Simulation summary

Within DFT (PBEsol), tetragonal KBa₂SbO [P4/mmm] is found to have a unit cell volume of 148.5 Å³ and a number of atoms in the cell of 5.